Calculated properties

compound; space group; measured; method; formation energy [eV/atom]
CsGdCdSe3; Cmcm; -; RPBE; -1.35
triclinic Ba(AsF6)F; P-1; -; r2SCAN; -3.01
rhombohedral Hf2TiNbN4; R-3m; -; r2SCAN; -1.71
rhombohedral Ba8Rh3Pd; R-3m; -; r2SCAN+rVV10; -0.23
Ag2IrCl8; C2/m; -; r2SCAN+rVV10; -0.54
1T-Sc2CCl2; P-3m1; -; RPA@r2SCAN; -1.79
tetragonal ZrRh2Cu; P4/mmm; -; r2SCAN+rVV10; -0.65
rhombohedral Na4BaBi2; R-3m; -; r2SCAN+rVV10; -0.69
orthorhombic Co3Ga2Ge2; Immm; -; r2SCAN+rVV10; -0.11
tetragonal PdCuAsSe; P4/nmm; -; MACE-MPA-0 (machine-learned potential); -0.07
tetragonal LaBi2ScO6; I4mm; -; r2SCAN+rVV10; -2.53
monoclinic K3GdP2S8; P2_1; -; r2SCAN+rVV10; -1.25
rhombohedral CuNiF2; R-3m; -; r2SCAN+U+rVV10; -1.19
C15H9NO6; P21/m; -; r2SCAN+rVV10; -0.17
Sr2MgO2(SO4); Pca21; -; r2SCAN; -2.57
tetragonal Ti2MoMn3; P4/mmm; -; r2SCAN; -0.04
hexagonal La3AgSnS7; P6_3; -; r2SCAN+rVV10; -1.78
paraelectric KH2AsO4; -; formation enthalpy -271.2 kcal/mol, or -1.47 eV/atom (298 K); r2SCAN; -1.46
monoclinic C19H15ClN4O; Cc; -; r2SCAN+rVV10; -0.06
tetragonal Pr6Fe13Au; I4/mcm; -; r2SCAN; -0.05
Ti2BC; Amm2; -; rev-vdW-DF2; -0.78
orthorhombic WMoC2; Pmm2; -; r2SCAN; -0.17
orthorhombic Ba4Ni; Fdd2; -; r2SCAN; 0.03
rhombohedral Au2Al3Bi; R-3m; -; r2SCAN; -0.35